First-principles data

At the DFT-HSE06 level, BiO2 (Pnna) shows a unit cell volume of 355.2 Å³ and a number of atoms in the cell of 24.

At the r2SCAN0+SOC level, Cd₂HgBeS₄ (Pmm2) shows a cell volume (Z = 1) of 175.5 Å³.

According to r2SCAN+rVV10, K2Sr14Ge3Te9 (P1) has a volume of the conventional unit cell of 963.8 Å³ and a number of formula units Z of 1.

At the DFT-PBE level, α-GaPO₄ shows a cell volume V of 242.1 Å³ and a number of atoms in the cell of 18.

At the r2SCAN+rVV10 level, SnC3 (P-6m2) shows a unit cell volume of 63.20 Å³ and a number of atoms in the cell of 4.

According to DFT-PBEsol, LaYO₃ (P6/mmm) has a volume of the conventional unit cell of 201.6 Å³, a number of atoms in the cell of 10 and a volume per atom of 20.16 Å³.

At the PET-OMat-S (machine-learned potential) level, TiNbGe₂ (Cmmm) shows a unit cell volume (8 atoms) of 134.1 Å³.

According to PET-OMat-S (machine-learned potential), HfPt (Pmma) has a unit cell volume (4 atoms) of 73.41 Å³.

At the DFT-PBE level, rock-salt KBr (Fm-3m) shows a volume of the unit cell of 301.4 Å³ and a number of formula units Z of 4.

At the SevenNet-0 (machine-learned potential) level, WTaGe2Si2 (Cm) shows a volume of the unit cell of 182.5 Å³, a number of formula units Z of 2 and a volume per atom of 15.21 Å³.

According to DFT-r2SCAN, K₂BaNb₃O₉ (P4/mmm) has a unit-cell volume of 197.0 Å³, a number of atoms in the cell of 15 and a volume per atom of 13.13 Å³.

According to r2SCAN+D3(BJ)-ATM, LaPtBr (P-3m1) has a unit-cell volume of 177.5 Å³ and a number of formula units Z of 2.

According to DFT-r2SCAN, InGa₆Sb₄As₃ (R3m) has a cell volume (hexagonal axes, 42 atoms) of 1138 Å³.

At the DFT-PBEsol level, TiNi₂P₂ (I4/mmm) shows a conventional cell volume (10 atoms) of 119.8 Å³.

According to DFT (LDA), Bi₂O₃ (R3m) has a unit-cell volume (hexagonal axes) of 279.3 Å³ and a number of formula units Z of 3.

At the DFT-r2SCAN level, Pt₅S (C2/m) shows a volume of the conventional unit cell of 188.2 Å³, a number of atoms in the cell of 12 and a volume per atom of 15.68 Å³.

At the optB88-vdW level, V₃Ru (Immm) shows a unit-cell volume of 107.1 Å³, a number of atoms in the cell of 8 and a volume per atom of 13.38 Å³.

According to PET-OMat-S (machine-learned potential), GaBP₂ (P3m1) has a volume of the unit cell of 64.07 Å³ and a number of formula units Z of 1.

According to DFT-PBEsol, γ′-TiCo₃ has a conventional cell volume (4 atoms) of 44.61 Å³.

At the rev-vdW-DF2 level, rock salt LiH shows a volume of the conventional unit cell of 64.32 Å³, a number of formula units Z of 4 and a volume per atom of 8.040 Å³.

At the DFT-PBEsol level, LaCO (C2/m) shows a unit cell volume of 201.0 Å³ and a number of atoms in the cell of 12.

According to DFT-r2SCAN, Sr₄TiO₆ (R-3c) has a volume of the unit cell (hexagonal axes, 66 atoms) of 977.5 Å³.

According to DFT-PBEsol, La₃Y₃TaNbO₁₄ (P1) has a volume of the unit cell of 302.0 Å³, a number of formula units Z of 1 and a volume per atom of 13.73 Å³.

At the PBE+U level, Rb3Cr2F9 (P63/mmc) shows a unit cell volume (Z = 2) of 489.7 Å³.